DFT results

r²SCAN run on Ni3RhAl4 (P4/mmm) finished: lightness in the CIE L*a*b* color space = 69, CIE 1976 a* coordinate = 4, CIELAB chroma = 4
r²SCAN run on Pd5Pt6Al (Immm) finished: lightness in the CIE L*a*b* color space = 88, CIE 1976 a* coordinate = 0.00, CIELAB b* = 4, CIELAB chroma = 4
r²SCAN run on Ti5MoGa2 (P-4m2) finished: lightness in the CIE L*a*b* color space = 81, CIE 1976 a* coordinate = 1, CIELAB b* = 4, CIELAB chroma = 4
r²SCAN run on Y4GaPS2 (P2/m) finished: lightness in the CIE L*a*b* color space = 64, CIE 1976 a* coordinate = 2, CIELAB b* = 3, CIELAB chroma = 4
r2SCAN+rVV10 run on La3RuBi (P6_3/mmc) finished: lightness in the CIE L*a*b* color space = 77, CIE 1976 a* coordinate = 2, CIELAB b* = -1, CIELAB chroma = 2
r²SCAN run on La3Rh2Cu2Ge4 (Immm) finished: lightness in the CIE L*a*b* color space = 72, CIE 1976 a* coordinate = -1, CIELAB b* = 3, CIELAB chroma = 3
r²SCAN run on IrAuZn2 (Cmmm) finished: lightness in the CIE L*a*b* color space = 80, CIE 1976 a* coordinate = 0.00, CIELAB b* = 7, CIELAB chroma = 7
r²SCAN run on La2Cu3Zn4Al (P-4m2) finished: lightness in the CIE L*a*b* color space = 80, CIE 1976 a* coordinate = 0.00, CIELAB b* = -2, CIELAB chroma = 2
r²SCAN run on Sc4MnGa3 (R-3m) finished: lightness in the CIE L*a*b* color space = 76, CIE 1976 a* coordinate = 0.00, CIELAB b* = 0.00, CIELAB chroma = 0.00
r2SCAN+U+rVV10 run on Rb2CrCl4 (dirubidium chromium tetrachloride) (I4/mmm) finished: lightness in the CIE L*a*b* color space = 25, CIE 1976 a* coordinate = -3, CIELAB b* = -7, CIELAB chroma = 7
r²SCAN run on Lu3Ir2Ge3 (Cmcm) finished: lightness in the CIE L*a*b* color space = 71, CIE 1976 a* coordinate = 6, CIELAB b* = 1, CIELAB chroma = 6
r²SCAN run on HfCuZn4 (P4/mmm) finished: lightness in the CIE L*a*b* color space = 78, CIE 1976 a* coordinate = 4, CIELAB b* = 0.00, CIELAB chroma = 4